Co3Rh5 [P4/mmm] / DFT (PBEsol) / volume of the unit cell (8 atoms): 99.20 Å³ / volume per atom: 12.40 Å³
Cu11Al [P-62m] / r2SCAN+D3(BJ) / volume of the conventional unit cell (Z = 1): 136.6 Å³ / volume per atom: 11.38 Å³
Ag8In8Te7Se8S [C2] / HSEsol / cell volume V (64 atoms): 1875 Å³
wurtzite AlAs / GAM / volume of the conventional unit cell: 95.93 Å³ / number of atoms in the cell: 4
Rh2CuSb [Fm-3m] / r2SCAN+rVV10 / cell volume: 231.5 Å³ / number of formula units Z: 4
Sr2CaMgCl8 [Cmmm] / MACE-MPA-0 (machine-learned potential) / unit cell volume (Z = 2): 717.7 Å³
Ga2AlAsSb2 [Imm2] / DFT-LDA / volume of the conventional unit cell: 311.8 Å³ / number of atoms in the cell: 12 / volume per atom: 25.98 Å³
In2Pb [Fm-3m] / DFT (PBEsol) / volume of the unit cell: 381.1 Å³ / number of formula units Z: 4
Na3As [P6_3/mmc] / RPBE / unit cell volume (8 atoms): 214.1 Å³
NaMgP [P6_3mc] / DFT (PBEsol) / unit-cell volume (Z = 2): 147.7 Å³ / volume per atom: 24.61 Å³
Ag3CuSe2 [R32] / r2SCAN meta-GGA / cell volume (hexagonal axes): 381.9 Å³ / number of formula units Z: 3
Y3Ru2Pt [P4/mmm] / DFT (PBEsol) / volume of the conventional unit cell (6 atoms): 116.3 Å³
Y5W2S12 [C2/m] / PET-OMat-S (machine-learned potential) / volume of the conventional unit cell: 869.5 Å³ / number of formula units Z: 2
GaInN2 [Cm] / DFT (PBEsol) / conventional cell volume: 267.3 Å³ / number of formula units Z: 6
LiMgPtSn [F-43m] / r2SCAN+rVV10 / unit cell volume: 264.2 Å³ / number of formula units Z: 4
Y3Pt4In7 [C2/m] / r2SCAN meta-GGA / unit-cell volume: 611.2 Å³ / number of atoms in the cell: 28 / volume per atom: 21.83 Å³
Sc2MgPt4Al [P4/mmm] / r2SCAN meta-GGA / cell volume: 130.0 Å³ / number of atoms in the cell: 8 / volume per atom: 16.25 Å³
V2Mo [P-3m1] / PET-MAD-S 1.6 (machine-learned potential) / cell volume (Z = 1): 42.48 Å³
AuCu2In [F-43m] / DFT (PBE) / cell volume V: 257.0 Å³ / number of formula units Z: 4
Ta2NbC3 [P-6] / DFT (PBE) / unit cell volume: 73.42 Å³ / number of formula units Z: 1
LiI [P6_3mc] / PET-OMat-S (machine-learned potential) / volume of the conventional unit cell: 133.6 Å³ / number of formula units Z: 2 / volume per atom: 33.39 Å³
AgAl2Se4 [I-4] / r2SCAN+rVV10 / cell volume V (Z = 2): 350.3 Å³
Na2AlBC2 [P-6m2] / RPBE / unit cell volume (Z = 1): 78.97 Å³
NaAs2F7 [C2] / r2SCAN meta-GGA / unit cell volume (20 atoms): 310.6 Å³